First-principles data

r²SCAN (on a learned potential's structures, which DFT didn't relax again where its forces were small, with any size correction from that potential's own relaxations) gives silicon carbide (space group Pmc21, no. 26) (ion: Cu, by: interstitial, directions: 3) a migration barrier for interstitial Cu in all three directions of 3.38 eV.